First-principles data

RbAg3HfS4 (rubidium silver hafnium sulfide) (P-43m)
functional: hybrid DFT (HSE06)
calculated band gap: 2.39 eV

4H-ZnS, -0.5% axial strain in the [0001] direction
functional: hybrid DFT (HSE06)
calculated band gap: 3.32 eV
lab value: unstrained ZnS (4H, P63mc): band gap = 3.85 eV

CoZn5 (R32)
functional: optB88-vdW
calculated band gap: 0.00 eV

Sc3RbCu2O6 (scandium rubidium copper oxide) (C2/m)
functional: hybrid DFT (HSE06)
calculated band gap: 3.84 eV

intermetallic PdAu, (100) slab, thickness ≈ 9 Å, indexed as {0001} in the underlying hexagonal cell, Cu substituted for the outermost Au
functional: DFT-PBEsol
calculated band gap: 0.00 eV

intermetallic MnV2Mo (Immm)
functional: DFT-PBEsol
calculated band gap: 0.00 eV

TiP2S6 (Fdd2)
functional: hybrid DFT (HSE06)
calculated band gap: 2.38 eV

BiMgO(AsO4) (P-1)
functional: GW (G₀W₀@r2SCAN)
calculated band gap: 5.73 eV